With r2SCAN with HSE06 band edges, we obtain for the Ba_{Rb} defect in VCu₂RbS₄ [Ama2, No. 40] (remark: further charges may be stable) a zero-phonon transition energy for hole capture by the q = 0 defect of 1.51 eV, an E_rel (h⁺ capture at q = 0) of 0.14 eV, a photoluminescence peak energy for radiative recombination of a valence-band hole with the defect in charge state 0 of 1.37 eV and a photoluminescence linewidth at 300 K for recombination of a valence-band hole with the defect in charge state 0 of 0.20 eV.